According to r2SCAN with HSE06 band edges, the TiPdGe/BP(110) interface (remark: this method failed its lab check) has an electron barrier of 1.08 eV and a hole barrier of 0.87 eV. At the r2SCAN+rVV10 with HSE06 band edges level, orthorhombic Ca2Ge(011) covered by cubic ErMg(110) (remark: this method failed a lab check: a barrier's change between two metals on one substrate; 4f levels left out) shows an electron barrier of 0.395 eV and a hole barrier of 0.299 eV. According to r2SCAN with HSE06 band edges, the V/β-Ga2O3(001) interface (remark: this method failed its lab check) has an electron barrier of 0.01 eV and a hole barrier of 4.18 eV. At the r2SCAN with hybrid band edges level, the a-Si0.6Al0.4O1.8/1L-MoS2 insulator-semiconductor interface (remark: a learned potential made the glass; this method failed its lab check) shows an electron barrier of 2.499 eV and a hole barrier of 4.121 eV. According to r2SCAN+rVV10 with HSE06 band edges, Cmcm Hf3AlN(001) on R3m BaTiO3(11-20) (remark: this method failed a lab check: a barrier's change between two metals on one substrate) has an electron barrier of 0.169 eV and a hole barrier of 3.50 eV. According to r2SCAN with HSE06 band edges, Hf2Si on Ga2AsP(110) (remark: this method failed its lab check) has an electron barrier of 0.76 eV and a hole barrier of 1.05 eV. According to r2SCAN+rVV10 with HSE06 band edges, tetragonal HfSiO4(110) covered by cubic HfN(100) (remark: this method failed a lab check: a barrier's change between two metals on one substrate) has an electron barrier of 1.25 eV and a hole barrier of 6.04 eV. At the r2SCAN+rVV10 with HSE06 band edges level, orthorhombic Si2N2O(100) covered by hexagonal LiPd(10-11) (remark: this method failed a lab check: a barrier's change between two metals on one substrate) shows an electron barrier of 3.83 eV and a hole barrier of 2.83 eV. At the r2SCAN+rVV10 with HSE06 band edges level, the CoAl(110)/sinoite-type Si2N2O(110) interface shows an electron barrier of 4.15 eV. According to r2SCAN+rVV10 with HSE06 band edges, hexagonal GaN(10-10) covered by hexagonal ScB2(0001), lattice match 2 (remark: this method failed a lab check: a barrier's change between two metals on one substrate) has an electron barrier of 0.602 eV and a hole barrier of 2.60 eV. At the r2SCAN+rVV10 with HSE06 band edges level, the In(101)/rock salt-type NaCl(001) interface shows an electron barrier of 2.73 eV. At the r2SCAN+rVV10 with HSE06 band edges level, the Tl(0001)/rock salt-type MgO(001) interface shows an electron barrier of 3.21 eV.